Simulation summary

Calculations on BaSrCuO4 (I4mm) with r2SCAN meta-GGA yield a shear modulus of 55.8 GPa, a Young's modulus of 143 GPa, a Poisson ratio of 0.28, a density of 6.00 g/cm³, a hydrostatic bulk modulus of 107 GPa and a universal anisotropy index of 0.16.
With r2SCAN meta-GGA, we obtain for ZnTaHf2 (No. 123) a shear modulus of 43.4 GPa, a Young's modulus of 117 GPa, a Poisson ratio of 0.35, a density of 13.1 g/cm³, a hydrostatic bulk modulus of 132 GPa and a universal anisotropy index of 5.3.
With r2SCAN meta-GGA, we obtain for AlMg5Sc6 (No. 65) a shear modulus of 36.0 GPa, a Young's modulus of 89.0 GPa, a Poisson ratio of 0.24, a density of 2.58 g/cm³, a hydrostatic bulk modulus of 56.1 GPa and a universal anisotropy index of 3.2.
With r2SCAN meta-GGA, we obtain for Al2CuCo4Nb5Ge3 (No. 119) a shear modulus of 97 GPa and a Young's modulus of 247 GPa.
With r2SCAN meta-GGA, we obtain for GaCu4La (No. 216) a shear modulus of 32.3 GPa, a Young's modulus of 87.8 GPa, a Poisson ratio of 0.36, a density of 8.13 g/cm³, a hydrostatic bulk modulus of 104 GPa and a universal anisotropy index of 0.38.
With r2SCAN meta-GGA, we obtain for Au3Pt (No. 187) a shear modulus of 35.3 GPa, a Young's modulus of 99.4 GPa, a Poisson ratio of 0.41, a density of 19.3 g/cm³, a hydrostatic bulk modulus of 177 GPa and a universal anisotropy index of 1.4.
With r2SCAN meta-GGA, we obtain for Co8NiGe (Cmmm) a shear modulus of 85 GPa and a Young's modulus of 222 GPa.
Calculations on In4CuAg3Te8 (No. 81) with r2SCAN+rVV10 yield a shear modulus of 15.2 GPa, a Young's modulus of 41.1 GPa, a Poisson ratio of 0.35, a density of 5.96 g/cm³, a hydrostatic bulk modulus of 46.4 GPa and a universal anisotropy index of 0.89.
With r2SCAN meta-GGA, we obtain for Ag2Mg7 (No. 164) a shear modulus of 21.4 GPa, a Young's modulus of 56.1 GPa, a Poisson ratio of 0.31, a density of 3.53 g/cm³, a hydrostatic bulk modulus of 49.1 GPa and a universal anisotropy index of 4.6.
With r2SCAN meta-GGA, we obtain for Pd8LaP2 (No. 12) a shear modulus of 48.5 GPa, a Young's modulus of 131 GPa, a Poisson ratio of 0.35, a density of 9.77 g/cm³, a hydrostatic bulk modulus of 150 GPa and a universal anisotropy index of 0.51.
With r2SCAN meta-GGA, we obtain for CdCu2GeSeS3 (No. 8) a shear modulus of 28 GPa and a Young's modulus of 75 GPa.
With r2SCAN meta-GGA, we obtain for aluminum (No. 189) a shear modulus of 19.5 GPa, a Young's modulus of 54.4 GPa, a Poisson ratio of 0.40, a density of 2.76 g/cm³, a hydrostatic bulk modulus of 86.4 GPa and a universal anisotropy index of 1.8. When Al (Fm-3m) is measured, the shear modulus is 26 GPa (typical value), the Young's modulus is 71 GPa (in tension), the Poisson's ratio is 0.34 (pure, soft) and the bulk modulus is 75 GPa (293 K). When Al (cubic, Fm-3m) is measured, the density is 2.7 g/cm³ (293 K).
Calculations on Na3AlP2O8 (No. 12) with r2SCAN meta-GGA yield a shear modulus of 52.3 GPa, a Young's modulus of 133 GPa, a Poisson ratio of 0.27, a density of 3.15 g/cm³, a hydrostatic bulk modulus of 93.1 GPa and a universal anisotropy index of 1.6.
With r2SCAN meta-GGA, we obtain for MgPbF6 (No. 148) a shear modulus of 26 GPa and a Young's modulus of 57 GPa.
Calculations on Zn15Rh2Y2 (No. 166) with r2SCAN meta-GGA yield a shear modulus of 50.9 GPa, a Young's modulus of 131 GPa, a Poisson ratio of 0.29, a density of 7.76 g/cm³, a hydrostatic bulk modulus of 103 GPa and a universal anisotropy index of 0.18.
With r2SCAN+U, we obtain for La2NiTiO6 (P-1) a shear modulus of 80 GPa and a Young's modulus of 206 GPa.
Calculations on BiIn2Zn (No. 123) with r2SCAN+rVV10 yield a shear modulus of 9.0 GPa, a Young's modulus of 25.6 GPa, a Poisson ratio of 0.42, a density of 8.54 g/cm³, a hydrostatic bulk modulus of 50.5 GPa and a universal anisotropy index of 4.1.
With r2SCAN+rVV10, we obtain for MnLa4Se7 (No. 8) a shear modulus of 22.9 GPa, a Young's modulus of 60.7 GPa, a Poisson ratio of 0.32, a density of 5.76 g/cm³, a hydrostatic bulk modulus of 55.9 GPa and a universal anisotropy index of 1.0.
With r2SCAN meta-GGA, we obtain for BePt2V (No. 123) a shear modulus of 131 GPa and a Young's modulus of 329 GPa.
Calculations on Sn4Te5 (No. 164) with r2SCAN+rVV10 yield a shear modulus of 12.5 GPa, a Young's modulus of 33.5 GPa, a Poisson ratio of 0.34, a density of 6.46 g/cm³, a hydrostatic bulk modulus of 35.2 GPa and a universal anisotropy index of 1.3.
Calculations on Sc2N (No. 166) with r2SCAN meta-GGA yield a shear modulus of 56.1 GPa, a Young's modulus of 143 GPa, a Poisson ratio of 0.27, a density of 3.60 g/cm³, a hydrostatic bulk modulus of 104 GPa and a universal anisotropy index of 2.8.
Calculations on VCo4Ga3 (I4/mmm) with r2SCAN meta-GGA yield a shear modulus of 90 GPa and a Young's modulus of 234 GPa.
Calculations on LaSbO (No. 139) with r2SCAN meta-GGA yield a shear modulus of 34.6 GPa, a Young's modulus of 90.6 GPa, a Poisson ratio of 0.31, a density of 6.34 g/cm³, a hydrostatic bulk modulus of 77.9 GPa and a universal anisotropy index of 1.7.
With r2SCAN meta-GGA, we obtain for K2NiF4-type ZrBa2O4 a shear modulus of 59 GPa and a Young's modulus of 152 GPa.
Calculations on PtIrRhCo (No. 99) with r2SCAN meta-GGA yield a shear modulus of 139 GPa, a Young's modulus of 357 GPa, a Poisson ratio of 0.28, a density of 16.8 g/cm³, a hydrostatic bulk modulus of 269 GPa and a universal anisotropy index of 0.46.
Calculations on Ba8N2S (C2/m) with r2SCAN+rVV10 yield a shear modulus of 3.8 GPa, a Young's modulus of 9.9 GPa, a Poisson ratio of 0.31, a density of 3.39 g/cm³, a hydrostatic bulk modulus of 8.6 GPa and a universal anisotropy index of 1.7.
With r2SCAN+U, we obtain for NiPt2O6As (No. 15) a shear modulus of 79.9 GPa, a Young's modulus of 206 GPa, a Poisson ratio of 0.29, a density of 9.01 g/cm³, a hydrostatic bulk modulus of 164 GPa and a universal anisotropy index of 1.1.
Calculations on Ir5Ru4 (No. 139) with r2SCAN meta-GGA yield a shear modulus of 243 GPa, a Young's modulus of 596 GPa, a Poisson ratio of 0.23, a density of 18.1 g/cm³, a hydrostatic bulk modulus of 363 GPa and a universal anisotropy index of 0.23.
With r2SCAN meta-GGA, we obtain for AlCo2ScY (No. 44) a shear modulus of 34.3 GPa, a Young's modulus of 91.8 GPa, a Poisson ratio of 0.34, a density of 5.32 g/cm³, a hydrostatic bulk modulus of 91.7 GPa and a universal anisotropy index of 0.58.
Calculations on GaNbIr2 (No. 139) with r2SCAN meta-GGA yield a shear modulus of 89.1 GPa, a Young's modulus of 240 GPa, a Poisson ratio of 0.35, a density of 15.1 g/cm³, a hydrostatic bulk modulus of 266 GPa and a universal anisotropy index of 1.4.
With r2SCAN meta-GGA, we obtain for Pd3CoGe4 (No. 6) a shear modulus of 58.0 GPa, a Young's modulus of 152 GPa, a Poisson ratio of 0.31, a density of 9.04 g/cm³, a hydrostatic bulk modulus of 132 GPa and a universal anisotropy index of 1.4.
With r2SCAN meta-GGA, we obtain for MnAgOSe (No. 129) a shear modulus of 21.6 GPa, a Young's modulus of 59.1 GPa, a Poisson ratio of 0.37, a density of 5.65 g/cm³, a hydrostatic bulk modulus of 72.4 GPa and a universal anisotropy index of 1.7.